Computed values

Compound  Symmetry  Functional  Remark  Total magnetic moment [μB per formula unit]
Li2 Mg1 S2  P-3m1, #164  DFT-r2SCAN  -  0.00
Al7 Pd1 Pt1 Ti1  I4mm, #107  DFT-r2SCAN  -  0.00
Cu1 Fe3  Pm-3m, #221  DFT-PBEsol  -  6.05
ScNi4Au  F-43m  DFT-r2SCAN  the magnetic order is undecided  1.23
zirconium(III) fluoride  P63/mcm, #193  rev-vdW-DF2  -  0.00
Cd1 In1 Sb1 Te1  R3m, #160  r²SCAN+rVV10  -  0.00
pyrophanite (MnTiO3)  R-3  AM05  -  0.00
Ba1 Cu2 La1 O5  P4/mmm, #123  DFT-r2SCAN  -  0.00
Ruddlesden-Popper SrLa2Al2O7  -  r²SCANh  -  0.00
As2 Cu1 Lu1 Mg1  P3m1, #156  DFT-HSE06  -  0.00
pseudowollastonite-type barium metagermanate  -  DFT-HSE06  -  0.00
Cr1 Nb1 O6 Ti1  P3, #143  DFT-r2SCAN  -  0.00
Cd1 Rb2 S4 Sn1  I-42m, #121  HSEsol  -  0.00
Cu2 Ge1 Mn1 S2 Te2  C2, #5  DFT-r2SCAN  -  0.00
lanthanum oxide iodide  I4/mmm, #139  DFT-r2SCAN  -  0.00
Cl6 Co1 Ir1 K1  C2, #5  r²SCAN+U+rVV10  -  3.00